crystal	symmetry	theory	remark	result
Rb₃ScBr₆	P3̄1c, No. 163	DFT (PBE)	-	conventional cell volume (Z = 2) 881.4 Å³; volume per atom 44.07 Å³
delafossite YCuO₂	R3̄m, No. 166	r2SCAN meta-GGA	-	conventional cell volume (hexagonal axes) 183.7 Å³; number of formula units Z 3
PbAs	Fm3̄m, No. 225	r2SCAN meta-GGA	-	conventional cell volume 210.3 Å³; number of formula units Z 4
IrAlO₄	I4₁md, No. 109	HSE06 hybrid DFT	-	conventional cell volume 231.1 Å³; number of atoms in the cell 24; volume per atom 9.628 Å³
Y₂Cu₃Al₅	P4mm, No. 99	r2SCAN meta-GGA	-	conventional cell volume 175.6 Å³; number of atoms in the cell 10; volume per atom 17.56 Å³
ramsdellite titanium dioxide	-	r2SCAN+U	-	conventional cell volume (12 atoms) 137.2 Å³; volume per atom 11.43 Å³
PtNi₇Si₈	Cm, No. 8	r2SCAN+rVV10	-	conventional cell volume 392.2 Å³; number of formula units Z 2
Al₄NPSb₂	R3m, No. 160	PET-OMat-S (machine-learned potential)	-	conventional cell volume (hexagonal axes, 24 atoms) 530.5 Å³
NbTaN₂	P3̄m1, No. 164	MACE-MPA-0 (machine-learned potential)	-	conventional cell volume 43.62 Å³; number of formula units Z 1
Pb₄Bi	P3̄m1, No. 164	HSE06 hybrid DFT	-	conventional cell volume 155.2 Å³; number of formula units Z 1
WNbS₂Te₂	P3m1, No. 156	rVV10	-	conventional cell volume 139.7 Å³; number of formula units Z 1
Li₁₂Mg₃Hf₂Zr₇N₁₈	Cm, No. 8	r2SCAN meta-GGA	-	conventional cell volume (Z = 2) 914.8 Å³
As2Sb2Te3	R-3m	r2SCAN+rVV10	-	conventional cell volume (hexagonal axes) 600.8 Å³; number of formula units Z 3; volume per atom 28.61 Å³
In₄AlGaSe₃S₃	Cm, No. 8	SevenNet-l3i5+D3(BJ) (machine-learned potential)	doubtful: it relaxed to a cell whose proportions differ from the given one's by over 8%	conventional cell volume (24 atoms) 544.9 Å³
Ta₂Ag	Fmmm, No. 69	DFT (PBEsol)	-	conventional cell volume 207.1 Å³; number of atoms in the cell 12
In₆Ga₃BP₄As₆	C2, No. 5	r2SCAN meta-GGA	-	conventional cell volume 957.1 Å³; number of formula units Z 2